Simulation summary

crystal & symmetry & theory & result \\
\hline
V2Pd5Pt & Pbam, No. 55 & r²SCAN & N(EF) including spin-orbit coupling 0.72 per eV per atom \\
Nb2Ru5AlSi2 & P4/mbm, No. 127 & r²SCAN & wavelength of the dip in R(λ) 550 nm; reflectance at the dip minimum 49 % \\